We ran PET-MAD-S 1.6 (machine-learned potential) on ZrRu<sub>2</sub>Sb (P4/mmm, No. 123) and found that its min. optical phonon freq. at Γ (imag. as negative) is 96.18 cm-1. When Nb<sub>5</sub>Zn (P-62m, No. 189) (fixed Zr<sub>5</sub>Zn cell) is calculated with HSE06, the min. optical phonon freq. at Γ (imag. as negative) is -84.96 cm-1. When Heusler FeCo<sub>2</sub>Ge (-0.8% axial strain in the [111] direction) is calculated with r²SCAN, the min. optical phonon freq. at Γ (imag. as negative) is 214.8 cm-1. When ScPb<sub>2</sub>TaO<sub>6</sub> (P4/mmm, No. 123) is calculated with PET-OMat-S (machine-learned potential), the min. optical phonon freq. at Γ (imag. as negative) is -143.7 cm-1. We ran PET-OMAD-S+D3(BJ) (machine-learned potential) on KAg<sub>2</sub>InCl<sub>6</sub> (R-3, No. 148) and found that its min. optical phonon freq. at Γ (imag. as negative) is 38.62 cm-1. When ZnPbPAs (R3m) is calculated with LDA, the min. optical phonon freq. at Γ (imag. as negative) is 46.34 cm-1. We ran PBEsol on ordered In<sub>0.6</sub>Al<sub>0.4</sub>Sb<sub>0.2</sub>As<sub>0.8</sub> (R3m, No. 160) and found that its min. optical phonon freq. at Γ (imag. as negative) is 27.25 cm-1, its average lattice thermal conductivity at 300 K is 7.521 W/m-K, its κ<sub>lat</sub> ⊥ c at 300 K is 9.447 W/m-K and its direction-averaged lattice contribution to the thermal conductivity at 300 K with every element isotopically pure is 7.529 W/m-K. When SrCu<sub>3</sub>Zn<sub>2</sub> (P6/mmm, No. 191) is calculated with SevenNet-0 (machine-learned potential), the min. optical phonon freq. at Γ (imag. as negative) is 45.13 cm-1. When Lu<sub>2</sub>H<sub>2</sub>ClI<sub>3</sub> (P3m1, No. 156) is calculated with r2SCAN+D3(BJ), the min. optical phonon freq. at Γ (imag. as negative) is 14.23 cm-1. When Pd<sub>2</sub>AuSn (P4/mmm, No. 123) is calculated with HSE06 (remark: doubtful: it relaxed to a cell whose proportions differ from the given one's by over 8%), the min. optical phonon freq. at Γ (imag. as negative) is 52.64 cm-1. When PdAuZn (Cm, No. 8) is calculated with PBEsol, the min. optical phonon freq. at Γ (imag. as negative) is 70.75 cm-1. We ran PBEsol on ordered In<sub>0.75</sub>Al<sub>0.25</sub>As<sub>0.5</sub>Sb<sub>0.5</sub> (P3m1, No. 156) (-2% axial strain in the [0001] direction) and found that its min. optical phonon freq. at Γ (imag. as negative) is 23.52 cm-1. We ran rev-vdW-DF2 on In2Ga2AsSb3 (P-4m2) (remark: doubtful: the cell isn't fully relaxed) and found that its min. optical phonon freq. at Γ (imag. as negative) is -63.70 cm-1. When AgMg<sub>2</sub>GaO<sub>4</sub> (I-42m, No. 121) (shear strain of +2.25% between the [001] and [100] directions) is calculated with PBEsol, the min. optical phonon freq. at Γ (imag. as negative) is 81.40 cm-1. We ran r²SCAN on MgS2 (Pa-3) (+2% biaxial strain in the (001) plane) and found that its min. optical phonon freq. at Γ (imag. as negative) is 125.6 cm-1, its average lattice thermal conductivity at 300 K is 9.684 W/m-K and its direction-averaged lattice contribution to the thermal conductivity at 300 K with every element isotopically pure is 9.916 W/m-K. When ordered Mg<sub>0.4</sub>Hg<sub>0.4</sub>Zn<sub>0.2</sub>S (R3m, No. 160) is calculated with MACE-MPA-0 (machine-learned potential), the min. optical phonon freq. at Γ (imag. as negative) is 22.95 cm-1.